crystal & space group & theory & remark & result \\
\hline
CuHg2AlSe4 & I-42m & HSE06 & - & volume of the unit cell (Z = 2) 408.1 Å³ \\
orthorhombic VAl2Fe & Cccm, orthorhombic & SevenNet-0 (machine-learned potential) & doubtful: it relaxed to a cell whose proportions differ from the given one's by over 8% & volume of the unit cell (16 atoms) 213.9 Å³; volume per atom 13.37 Å³ \\
hcp Er & - & HSE06+D3 & - & volume of the unit cell (2 atoms) 59.60 Å³ \\
Ca2TlPb & Fm-3m & PBE & - & volume of the unit cell 485.9 Å³; number of atoms in the cell 16; volume per atom 30.37 Å³ \\
NaAlO2 & Pna21 & PBEsol & - & volume of the unit cell (16 atoms) 198.2 Å³; volume per atom 12.39 Å³ \\
monoclinic LiNiF4 & C2/m, monoclinic & r2SCAN & - & volume of the unit cell (12 atoms) 120.5 Å³ \\
InSb2Se & Cm & r2SCAN+rVV10 & - & volume of the unit cell 457.9 Å³; number of atoms in the cell 16 \\
hexagonal Na6CuS4 & P63mc, hexagonal & r2SCAN & - & volume of the unit cell 458.5 Å³; number of atoms in the cell 22 \\
monoclinic RbPd3O6 & C2/m, monoclinic & r2SCANh & - & volume of the unit cell (20 atoms) 328.0 Å³ \\
monoclinic Na2LaYTe2S2 & P2/m, monoclinic & PBEsol & - & volume of the unit cell (Z = 1) 228.4 Å³ \\
tetragonal Sr2InTaO6 & I4/m, tetragonal & r2SCAN & - & volume of the unit cell (20 atoms) 268.6 Å³; volume per atom 13.43 Å³ \\
tetragonal Mn3P2 & P42/mcm, tetragonal & r2SCAN+rVV10 & - & volume of the unit cell 178.2 Å³; number of formula units Z 2; volume per atom 17.82 Å³ \\
monoclinic BiS2 & C2/m, monoclinic & LDA & doubtful: it relaxed to a cell whose proportions differ from the given one's by over 8% & volume of the unit cell 299.6 Å³; number of formula units Z 4; volume per atom 24.96 Å³ \\
CoAu5 & P4/mmm & PBEsol & - & volume of the unit cell 95.80 Å³; number of atoms in the cell 6 \\
cubic BaSrNb2O6 & Fm-3m, cubic & r2SCAN & - & volume of the unit cell 539.2 Å³; number of formula units Z 4 \\
orthorhombic Y2BeSi & Amm2, orthorhombic & r2SCAN & - & volume of the unit cell (Z = 2) 172.8 Å³ \\